formula & symmetry & theory & unit cell volume (32 atoms) [Å³] & volume per atom [Å³] \\
\hline
PbTa₄O₁₁ & P2/c, monoclinic & r2SCANh & 401.9 & 12.56 \\